First-principles data

At the HSE06 level, the point defect Ge$_{\mathrm{Si}}$ in amorphous Hf$_{18.18}$N$_{18.18}$O$_{45.45}$Si$_{18.18}$ (remark: this method failed its lab check in oxides; a learned potential made the glass) shows a standard deviation of the (0/-1) trap level above E$_V$ among sites of 0.32 eV, a standard deviation of the (-1/-2) trap level above E$_V$ among sites of 0.79 eV and a standard deviation of the (0/-2) trap level above E$_V$ among sites of 0.48 eV.

According to HSE06, holes trapped by the film itself in amorphous O$_{71.43}$Ta$_{28.57}$ (remark: this method failed its lab check; a learned potential made the glass) has a standard deviation of the (+2/+1) trap level above E$_V$ among sites of 0.28 eV, a standard deviation of the (+1/0) trap level above E$_V$ among sites of 0.08 eV and a standard deviation of the (+2/0) trap level above E$_V$ among sites of 0.17 eV.

According to HSE06, F on O's site in amorphous SrTiO3 (remark: this method failed its lab check; a learned potential made the glass; the carrier often lies away from the defect) has a standard deviation of the (0/-1) trap level above E$_V$ among sites of 0.17 eV and a standard deviation of the (+1/-1) trap level above E$_V$ among sites of 0.08 eV.

According to HSE06, Tl on Ti's site in amorphous TiO2 (remark: this method failed its lab check; a learned potential made the glass) has a standard deviation of the (0/-1) trap level above E$_V$ among sites of 0.14 eV, a standard deviation of the (-1/-2) trap level above E$_V$ among sites of 0.25 eV, a standard deviation of the (-2/-3) trap level above E$_V$ among sites of 0.62 eV and a standard deviation of the (-1/-3) trap level above E$_V$ among sites of 0.41 eV.

At the HSE06 level, the point defect Cl$_{\mathrm{O}}$ in amorphous Ga$_{40}$O$_{60}$ (remark: this method failed its lab check; a learned potential made the glass; the carrier often lies away from the defect; often metastable) shows a standard deviation of the (+1/-1) trap level above E$_V$ among sites of 0.29 eV.

At the HSE06 level, a Zn-on-Ga antisite defect in melt-quenched amorphous In0.1429Ga0.1429Zn0.1429O0.5714 (remark: this method failed its lab check; a learned potential made the glass) shows a standard deviation of the (0/-1) trap level above E$_V$ among sites of 0.14 eV.

According to HSE06, the point defect Be$_{\mathrm{Al}}$ in amorphous Al$_{40}$O$_{60}$ (remark: this method failed its lab check; a learned potential made the glass; the carrier often lies away from the defect) has a standard deviation of the (0/-1) trap level above E$_V$ among sites of 0.16 eV.